* orthorhombic barium hydroxide bromide in Pnma, Br self-interstitial (Br_i), in the growth regime where the defect forms most readily: r2SCAN with HSE06 band edges defect formation energy E^f for a mid-gap Fermi level 2.10 eV
* monoclinic Cd2Te3Zn in Cc, Al dopant on a Zn site (Al_Zn), in the growth regime where the defect forms most readily: r2SCAN+rVV10 with HSE06 band edges defect formation energy E^f for a mid-gap Fermi level -0.07 eV
* alpha-Si3N4 in P31c, Y on Si's site, site 6c at 0.08 0.51 0, in the growth that favours it most: r2SCAN with HSE06 band edges defect formation energy E^f for a mid-gap Fermi level 3.07 eV
* wurtzite-derived beryllium silicon nitride, antisite N on the Si sublattice (N_Si), in the growth regime where the defect forms most readily: r2SCAN with HSE06 band edges defect formation energy E^f for a mid-gap Fermi level 8.20 eV
* KY3F10 in Fm-3m, interstitial Y, in the growth that favours it most: r2SCAN with HSE06 band edges defect formation energy E^f for a mid-gap Fermi level -3.22 eV
* zinc-blende GeSi, Ir dopant on a Ge site (Ir_Ge), in the growth regime where the defect forms most readily: r2SCAN with HSE06 band edges defect formation energy E^f for a mid-gap Fermi level 1.92 eV
* stibioclaudetite (AsO3Sb), F dopant on an O site (F_O), Wyck. 4e, frac. coords 0.02 0.59 0.67, defect's lowest-energy growth limit: r2SCAN+rVV10 with HSE06 band edges defect formation energy E^f for a mid-gap Fermi level 0.87 eV
* tetragonal PZT 25/75 in I4mm, O vacancy (V_O), Wyckoff position 4b at (0, 0.5, 0.07), most favourable chemical potential limit for the defect: r2SCAN with HSE06 band edges defect formation energy E^f for a mid-gap Fermi level 0.73 eV
* cubic dysprosium sesquioxide, Na dopant on a Dy site (Na_Dy), 8a site (0, 0, 0), most favorable growth conditions for the defect: r2SCAN with HSE06 band edges (remark: further charges may be stable) defect formation energy E^f for a mid-gap Fermi level 0.38 eV
* rhombohedral Bi2SSe2 in R3m, F dopant on a Se site (F_Se), 3a site (0, 0, 0.39), most favorable growth conditions for the defect: r2SCAN+rVV10 with HSE06 band edges defect formation energy E^f for a mid-gap Fermi level 0.39 eV
* monoclinic AsFS in P21/m, F vacancy (V_F), in the growth regime where the defect forms most readily: r2SCAN+rVV10 with HSE06 band edges (remark: further charges may be stable) defect formation energy E^f for a mid-gap Fermi level 0.85 eV
* tetragonal BeMgS2 in I-42d, antisite Mg on the Be sublattice (Mg_Be), in the growth regime where the defect forms most readily: r2SCAN with HSE06 band edges defect formation energy E^f for a mid-gap Fermi level 0.27 eV
* rhombohedral Mg4Se5Zn in R3m, antisite Zn on the Se sublattice (Zn_Se), 3a site (0, 0, 0.95), most favorable growth conditions for the defect: r2SCAN+rVV10 with HSE06 band edges (remark: further charges may be stable) defect formation energy E^f for a mid-gap Fermi level 3.19 eV
* Ag2GeS3 in Cmc21, S on Ge's site, in the growth that favours it most: r2SCAN with HSE06 band edges (remark: further charges may be stable) defect formation energy E^f for a mid-gap Fermi level 1.15 eV
* triclinic O10Si3SrY2 in P-1, O vacancy (V_O), most favourable growth environment for this defect, position 2i, (x, y, z) = (0.03, 0.71, 0.04): r2SCAN with HSE06 band edges defect formation energy E^f for a mid-gap Fermi level 1.25 eV
* orthorhombic As6Ca5Ga2 in Pbam, Se dopant on an As site (Se_As), Wyckoff site 4h, x = 0.16, y = 0.1, z = 0.5, growth conditions giving the lowest defect formation energy: r2SCAN with HSE06 band edges defect formation energy E^f for a mid-gap Fermi level 0.94 eV
* spinel S4Sc2Zn, N dopant on a S site (N_S), in the growth regime where the defect forms most readily: r2SCAN with HSE06 band edges defect formation energy E^f for a mid-gap Fermi level 2.01 eV
* hexagonal O9Si3SnSr in P-6c2, Sr vacancy (V_Sr), in the growth regime where the defect forms most readily: r2SCAN with HSE06 band edges (remark: further charges may be stable) defect formation energy E^f for a mid-gap Fermi level 2.58 eV
* monoclinic bismuth tellurium iodide in P21/m, Sn dopant on a Bi site (Sn_Bi), chemical potential limit: equilibrium with host decomposition phases: r2SCAN+rVV10 with HSE06 band edges defect formation energy E^f for a mid-gap Fermi level 0.53 eV
* tungstenite (tungsten(IV) sulfide) in P63/mmc, Li interstitial (Li_i), in the growth regime where the defect forms most readily: r2SCAN+rVV10 with HSE06 band edges defect formation energy E^f for a mid-gap Fermi level 0.70 eV
* monoclinic S5SeSr6 in C2/m, H interstitial (H_i), in the growth regime where the defect forms most readily: r2SCAN+rVV10 with HSE06 band edges defect formation energy E^f for a mid-gap Fermi level 1.70 eV
* tetragonal AgAlSe4Zn2 in I-42m, Sr dopant on an Ag site (Sr_Ag), in the growth regime where the defect forms most readily: r2SCAN with HSE06 band edges defect formation energy E^f for a mid-gap Fermi level 1.77 eV
* rock-salt lead monoselenide, N dopant on a Se site (N_Se), in the growth regime where the defect forms most readily: r2SCAN+rVV10 with HSE06 band edges defect formation energy E^f for a mid-gap Fermi level 2.82 eV
* zinc-blende CdS in F-43m, Y on Cd's site, in the growth that favours it most: r2SCAN with HSE06 band edges (remark: further charges may be stable) defect formation energy E^f for a mid-gap Fermi level 0.10 eV